DFT results

r²SCAN+rVV10 gives I4/mmm MoSi2(001) on P-43m Cu3VSe4(100) a shortest interatomic distance across the interface of 2.25 Å and a dipole-induced potential shift at the interface of 0.307 eV.

r²SCAN+rVV10 predicts that C2/c CaGa4O7(20-1) on C2/m Ga4GeO8(20-1) has a shortest interatomic distance across the interface of 1.94 Å and a dipole-induced potential shift at the interface of -1.34 eV.

r²SCAN+rVV10 gives La (0001) [P6_3/mmc] grown on Si3N4 (0001) [P6_3/m] a shortest interatomic distance across the interface of 2.44 Å and a dipole-induced potential shift at the interface of -1.16 eV.

r²SCAN+rVV10 gives Pd3Sn (111) [Pm-3m] grown on Li2O (111) [Fm-3m] a shortest interatomic distance across the interface of 2.70 Å and a dipole-induced potential shift at the interface of 1.57 eV.

r²SCAN+rVV10 gives LuS (100) [Fm-3m] grown on MgO (100) [Fm-3m] a shortest interatomic distance across the interface of 2.32 Å and a dipole-induced potential shift at the interface of 0.901 eV.

r²SCAN+rVV10 predicts that Ti8C5 (01-12) [R-3m] grown on DyCl3 (001) [Cmcm] has a shortest interatomic distance across the interface of 2.41 Å and a dipole-induced potential shift at the interface of -0.699 eV.

r²SCAN+rVV10 gives P-6m2 TaN(11-20) on Pnma NdBO3(101) a shortest interatomic distance across the interface of 2.06 Å and a dipole-induced potential shift at the interface of 2.41 eV.

r²SCAN+rVV10 gives Ta2GaC (0001) [P6_3/mmc] grown on La2SiO5 (010) [P2_1/c] a shortest interatomic distance across the interface of 2.04 Å and a dipole-induced potential shift at the interface of 2.43 eV.

r²SCAN+rVV10 predicts that Sr2Si (100) [Pnma] grown on SiO2 (001) [I-42d] has a shortest interatomic distance across the interface of 2.25 Å.

r²SCAN+rVV10 predicts that PtSb (10-10) [P6_3/mmc] grown on LaCuOS (001) [P4/nmm] has a shortest interatomic distance across the interface of 2.46 Å and a dipole-induced potential shift at the interface of -0.0139 eV.

r²SCAN+rVV10 predicts that NbAs (103) [I4_1md] grown on Ag2SeO4 (111) [Fddd] has a shortest interatomic distance across the interface of 2.19 Å and a dipole-induced potential shift at the interface of 0.05 eV.

r²SCAN+rVV10 gives GeSb2Te4 (0001) [R-3m] grown on B (10-11) [R-3m] a shortest interatomic distance across the interface of 2.29 Å.